Calculations on Bi₄S₃Te₃ (space group No. 8) with PBEsol yield a unit cell volume of 582.1 Å³, a number of atoms in the cell of 20 and a volume per atom of 29.10 Å³.
Calculations on MoPt₂ (space group No. 139) with LDA yield a unit cell volume of 89.71 Å³ and a number of formula units Z of 2.
With AM05, we obtain for PtB₂ (space group No. 59) a unit cell volume of 58.47 Å³ and a number of formula units Z of 2.
Calculations on LuAl₃ (space group No. 194) with PBEsol yield a unit cell volume (Z = 2) of 144.7 Å³ and a volume per atom of 18.09 Å³.
Calculations on AlB₂ (space group No. 191) with HSE06 yield a unit cell volume of 25.35 Å³ and a number of atoms in the cell of 3.
With r2SCAN, we obtain for La₂GaTe (space group No. 63) a unit cell volume of 505.4 Å³ and a number of formula units Z of 4.
With r2SCAN+D3(BJ)-ATM, we obtain for LiCuSc₂Se₄ (space group No. 121) a unit cell volume of 396.4 Å³ and a number of formula units Z of 2.
With r2SCAN+rVV10, we obtain for Ti₄GaB₂S (space group No. 187) a unit cell volume (Z = 1) of 111.3 Å³.
Calculations on NaSi2N3 (space group Cmc21) with r2SCAN+rVV10 yield a unit cell volume of 251.5 Å³ and a number of formula units Z of 4.
Calculations on LiGaSb (space group No. 194) with PBEsol yield a unit cell volume of 121.6 Å³ and a number of formula units Z of 2.
With SevenNet-0 (machine-learned potential), we obtain for HfTiFe4 (space group F-43m) a unit cell volume of 328.4 Å³, a number of atoms in the cell of 24 and a volume per atom of 13.68 Å³.
With LDA, we obtain for PbGe3STe3 (space group Cm) a unit cell volume of 412.2 Å³ and a number of atoms in the cell of 16.